At the r2SCAN+rVV10 level, monoclinic Hg5P2Cl4 (#4) shows a cell volume (Z = 2) of 610.5 Å³ and a volume per atom of 27.75 Å³.

At the r²SCAN level, tetragonal LaAuCuGa2 (#129) shows a unit cell volume (10 atoms) of 194.4 Å³.

At the rVV10 level, Mg2Pd (Fm-3m) shows a cell volume V of 252.6 Å³ and a number of formula units Z of 4.

According to CHGNet 0.3.0 (machine-learned potential), rhombohedral La2NiZrO6 (#148) (remark: not the ground state) has a volume of the unit cell (hexagonal axes, 30 atoms) of 401.1 Å³ and a volume per atom of 13.37 Å³.